Calculated properties

Li4Fe3WO8 (space group C2) by r2SCAN+U → magnetic moment per formula unit 0.00 μB
ScTiRu2 (space group Fm-3m) by PBEsol → magnetic moment per formula unit 0.00 μB
V13Re2 (space group P-1) by r2SCAN (remark: the magnetic order is undecided) → magnetic moment per formula unit 0.99 μB
ScRuSn (space group I4/mmm) by r2SCAN → magnetic moment per formula unit 0.00 μB
La2Mn3ZnSn4 (space group P-4m2) by WC (remark: not the ground state) → magnetic moment per formula unit 10.41 μB
CaLaPt4 (space group F-43m) by r2SCAN → magnetic moment per formula unit 0.00 μB
TbLuCF2 (space group P3m1) by r2SCAN (remark: 4f moments left out) → magnetic moment per formula unit 0.00 μB
ScWSi (space group P-62m) by LDA → magnetic moment per formula unit 0.00 μB
HfV (space group Pm-3m) by r2SCAN (remark: not the ground state) → magnetic moment per formula unit 2.91 μB
AgCuSn5Te7 (space group P1) by r2SCAN → magnetic moment per formula unit 0.00 μB
Nb3Tc4ZnSi (space group I4mm) by PBEsol → magnetic moment per formula unit 0.00 μB
NiCo2FeSe4 (space group I-4) by r2SCAN → magnetic moment per formula unit 0.00 μB
stibioclaudetite (SbAsO3) (space group P2_1/c) by HSE06+D3 → magnetic moment per formula unit 0.00 μB
GdCd4O(BO3)3 (space group Cm) by rVV10 → magnetic moment per formula unit 7.00 μB
SrMg2Ga2N4 (space group Cm) by r2SCANh → magnetic moment per formula unit 0.00 μB
KCa2YO4 (space group Fmm2) by r2SCAN → magnetic moment per formula unit 0.00 μB